* YMgGaSn (Pmmm): r2SCAN shear modulus 36.6 GPa, Young's modulus 91.5 GPa, Poisson ratio 0.25, density 5.59 g/cm³, hydrostatic bulk modulus 60.5 GPa, universal anisotropy index 0.15